Computed values

r2SCANh predicts that Zn$_7$BeTi$_8$N$_{16}$ (P1) has a cell volume of 371.8 Å³ and a number of atoms in the cell of 32. DFT-r2SCAN gives GdHf$_{16}$V(CN$_2$)$_9$N$_{18}$ (P3m1) a conventional cell volume (63 atoms) of 779.3 Å³. rSCAN predicts that ScAlN2 (P4/mmm) has a volume of the unit cell of 39.89 Å³ and a number of formula units Z of 1. DFT (LDA) gives IrNi$_3$Si$_4$ (Pm) a unit cell volume (8 atoms) of 97.69 Å³.